Calculated properties

[mBEEF] Sr₂MgS₃ [P3̄m1]: unit cell volume = 145.4 Å³, number of formula units Z = 1
[DFT-r2SCAN] PdPtSn₂ [P2₁/m]: unit cell volume = 155.3 Å³, number of atoms in the cell = 8
[PBEsol+D3(BJ)] CeGa [Pm3̄m]: volume of the conventional unit cell (Z = 1) = 43.61 Å³
[DFT-r2SCAN] Cr₃W₅ [Im3̄m]: volume of the conventional unit cell (16 atoms) = 229.0 Å³
[DFT (LDA)] MgHgSe₂ [P3m1]: cell volume = 106.6 Å³, number of formula units Z = 1
[PET-OMat-S (machine-learned potential)] ordered In₀.₇₅Al₀.₂₅Sb [I4̄2m]: unit cell volume (16 atoms) = 557.2 Å³, volume per atom = 34.82 Å³
[r2SCAN+rVV10] HoSeF [Pnma]: volume of the conventional unit cell (12 atoms) = 248.8 Å³
[AM05] MoNbCu3Al3 [P4mm]: cell volume = 112.6 Å³, number of atoms in the cell = 8, volume per atom = 14.08 Å³
[DFT-PBEsol] ScAgIn [Pm] (remark: doubtful: it relaxed to a cell whose proportions differ from the given one's by over 8%): unit cell volume (3 atoms) = 60.64 Å³
[DFT-r2SCAN] CdZn₃STe₃ [Pmm2]: conventional cell volume = 221.3 Å³, number of formula units Z = 1
[MACE-MPA-0 (machine-learned potential)] NaHgSbTe₄ [I4̄] (remark: doubtful: it relaxed to a cell whose proportions differ from the given one's by over 8%): volume of the conventional unit cell = 568.1 Å³, number of formula units Z = 2, volume per atom = 40.58 Å³
[DFT-PBEsol] PtPd₂Al [I4/mcm]: cell volume = 229.3 Å³, number of formula units Z = 4